DFT results

Na₄LiAt₅ (space group R3̄m) by r²SCAN => r2SCAN gap without SOC 3.29 eV
SrRuO3 (space group C2/c) by r²SCAN (remark: has imaginary modes; may be too low, without LO-TO splitting) => phonon cutoff frequency 680 1/cm
Y₀.₇₅Sc₁.₂₅O₃ (space group Ia3̄), chemically disordered alloy by HSE => calculated VBM–CBM gap 5.78 eV
InSiO₃ (space group P3̄1m) by SevenNet-l3i5 (machine-learned potential) => bulk modulus K 126 GPa
Zn₂SnGeAs₄ (space group I4̄) by r²SCAN => mass density 5.40 g cm⁻³, decomposition energy (negative if stable) 6 meV atom⁻¹, crystal binding energy relative to isolated atoms 2.93 eV per atom
Zn₂Ge (space group Fm3̄m), on the lattice of Zn2Si by GGA-PBEsol (remark: without LO-TO splitting) => top zone-centre optical mode 196 1/cm
P63/mmc BN(0001) on P63/mmc Ti(0001) by r2SCAN+rVV10 (remark: this method missed its lab check) => out-of-plane electronic dielectric constant of the film 2.73
Zr₂GeTe (space group R3m) by r²SCAN => stiffness coefficient c11 159 GPa, stiffness coefficient c12 58.7 GPa, stiffness coefficient c13 79.7 GPa, stiffness coefficient c33 171 GPa, stiffness coefficient c44 89.4 GPa, stiffness coefficient c14 -18.4 GPa